Simulation summary

Ca3Cu3(AsO4)4 [C2] | r2SCAN shifted to the HSE06 gap | direct optical absorption onset E_onset at 1 μm⁻¹: 3.92 eV | calculated absorption edge offset above Eg: 0.14 eV | direct optical absorption onset E_onset at 10 μm⁻¹: 4.09 eV | α_dir(589 nm): 0.00 per μm | theoretical maximum power conversion efficiency of a 0.5 μm thick solar cell from direct absorption: 0.1 %
Hg3AsS4Cl [P63mc] | r2SCAN | Hg 5d orbital occupancy per atom: 9.9 | centre of gravity of the occupied Hg 5d states with respect to the top of the valence band: -6.17 eV | As 4s orbital occupancy per atom: 1.8 | centre of gravity of the occupied As 4s states with respect to the top of the valence band: -10.17 eV | As 4p orbital occupancy per atom: 2.7 | S 3p orbital occupancy per atom: 4.7
TaZrN2 [Pmc21] | PET-OMAD-S (machine-learned potential) | lowest q = 0 optical phonon frequency ν_opt (minus sign if imaginary): 66.22 1/cm
Zn3RuO4 [I4/mmm], (213) face | r2SCAN | surface energy per unit area: 1.1 J m-2
La2In3Si2 [C2/m] | r2SCAN | shear modulus μ: 40.8 GPa | E: 101 GPa | Poisson's ratio σ: 0.23 | density ρ: 6.47 g/cm³ | bulk modulus: 62.9 GPa | universal anisotropy factor AU: 0.26
CsFeO2 [P213] | PBEsol | calculated direct band gap: 1.79 eV
amorphous La-Zr-Lu-O-N (cation ratio La:Zr:Lu = 55:23:22, N/(N+O) = 0.47) | r2SCAN+rVV10 (remark: a learned potential made the glass) | density ρ: 6.588 g/cm³ | E: 85.089 GPa | mean cationic coordination number ⟨CN⟩: 5.524 | average distance between bonded atoms: 2.363 angstrom | formation energy: -2.615 eV atom⁻¹
Tl3NpTi2Te6 [C2/m] | r2SCAN+rVV10 | EFG Vzz (Ti): 6.14 ×10²¹ V/m² | quadrupole asymmetry parameter for titanium: 0.03 | Ti quadrupolar coupling magnitude: 36.7 MHz | highest nuclear quadrupole resonance frequency of titanium: 7.86 MHz
NaNpO2(AsO4) [P-1] | r2SCAN+U | dNN(As–O): 1.68 angstrom | dNN(Np–O): 1.77 angstrom | dNN(Na–O): 2.29 angstrom
LaScNi2Sn2 [P-3m1] | WC | DOS near EF (about ±0.4 eV): 0.636 states/eV per atom
BaCu2SiSeS3 [P1], at 300 K | r2SCAN | median phonon mean free path for heat conduction: 6.4 nm | median group velocity of heat-carrying phonons: 1.8 km s⁻¹ | τ_median of heat-conducting phonons: 3.4 ps
RuSi [Pnma] | MACE-MPA-0 (machine-learned potential) | enthalpy of formation: -0.6 eV atom⁻¹ [lab value: RuSi (phase not stated): formation enthalpy -84.098 kJ/mol]
(NH4)2NaAlF6 [Fm-3m] | r2SCAN | dNN(N–H): 1.02 angstrom | dNN(Al–F): 1.81 angstrom | dNN(Na–F): 2.37 angstrom
Y2Pt3AgGa4 [P-4m2] | r2SCAN | lightness in the CIE L*a*b* color space: 79 | a*: 5 | b* (CIELAB color): 8 | colour coordinate C* (CIELAB): 9
NaV6O15 [Cm] | r2SCAN (remark: the magnetic order is undecided) | total magnetic moment per atom: 0.0 μB/atom
monolayer GeBi2Te4 stacked on monolayer In2Se3-down | r2SCAN+rVV10 with HSE06 band edges | conduction band lineup (top layer measured from the bottom layer): -0.712 eV
Nd2Cu2Cd [Cmmm] | PBEsol+U | DOS near EF (about ±0.2 eV): 0.925 states/eV per atom | spin polarization near the Fermi level: 28.29 % | maximum atom-resolved spin moment: 2.967 Bohr magnetons
Zr5O2N5 [C2/m], (101) face | r2SCAN | work function Φ: 3.7 eV
SrYIn2 [P4/mmm] | r2SCAN | bulk resistivity times mean free path along the axis where the product is largest: 17.6 ×10⁻¹⁶ Ω m²
SnZnTe2 [P63mc] | r2SCAN+rVV10 | density ρ: 5.502 g/cm³ | ⟨dNN⟩: 2.702 angstrom | unit-cell parameter a: 4.254 angstrom | unit-cell parameter c: 16.92 angstrom | Te-site bond length averaged over the 3 nearest neighbours: 2.751 angstrom
amorphous GaSiWZnOx (Ga:Si:W:Zn = 32:28:20:20) | r2SCAN+rVV10 (remark: a learned potential made the glass) | minimum thermal conductivity κ_min at 300 K from the Cahill model: 0.78 W/(m·K) | high-temperature limit of the Cahill-Pohl minimum thermal conductivity: 0.84 W/(m·K) | longitudinal acoustic velocity: 4.17 km s⁻¹ | vT: 2.26 km s⁻¹
Co3Mn3Sn2O16 [Cm] | r2SCAN+U | average Bader volume of Co: 6.7 Å³ | average Bader volume of Mn: 6.6 Å³ | average Bader volume of Sn: 10.2 Å³ | average Bader volume of O: 12.3 Å³
amorphous La2Si2O7, interstitial N | HSE06 (remark: this method failed its lab check; a learned potential made the glass) | standard deviation of the (-1/-3) charge transition level above the VBM across sites: 0.56 eV | standard deviation of the (0/-3) charge transition level above the VBM across sites: 0.39 eV
Sr2CaTaO6 [C2/m] | PBEsol | volume: 14 Å³/atom